DFT results

compound; space group; case; method; result
In2B2AsSb3; Pmm2; -; r2SCAN meta-GGA; D(E) averaged from about 0.2 eV below to about 0.2 eV above EF 0.129 states/eV per atom
MgBi; P212121; -; r2SCAN+rVV10; formation energy from the elements -0.2 eV atom⁻¹
Ta2Pd3S8; Pbam; at a temperature of 300 K; r2SCAN meta-GGA; "lattice thermal conductivity along the a axis 4.6 W/m·K; κ_lat (b axis) 3.2 W/m·K; κL,c 38 W/m·K"
B4P2AsSb; P3m1; -; PET-OMat-S (machine-learned potential); lowest optical phonon frequency at Γ (imaginary shown as negative) 96.19 1/cm
CaSnN2; Pmmn; -; HLE17; hole eff. mass (directional harmonic avg.) 0.874 m₀
LaPdGa3; I4mm; -; r2SCAN meta-GGA; bulk modulus B0 90 GPa
Ag (001) on top of KCl (001); -; -; r2SCAN+rVV10 with HSE06 band edges; n-type barrier height 2.59 eV
TiMo2RuN4; P-3m1; -; r2SCAN+D3(BJ)-ATM; V/N 10 Å³ per atom
Li4TiMoO6; C2; -; r2SCAN+U; "mh* along b 7.5 m₀; effective hole mass 14° away from the [101] direction 8.4 m₀; effective hole mass 14° away from the [10−1] direction 18 m₀"
Mg6Zr3Sc5; Amm2; Amm2 ordered phase, 62% dissimilar pairs; DFT (PBEsol); D(E) averaged from about 0.4 eV below to about 0.4 eV above EF 0.847 states/eV per atom
SrRh3Ga2; P6/mmm; -; r2SCAN meta-GGA; lowest optical phonon frequency at Γ (imaginary shown as negative) 57.38 1/cm
Cr(SO4)F; C2/c; -; r2SCAN+U; "distance to the convex hull 0.0 meV/atom; ρ 3.46 g/cm^3"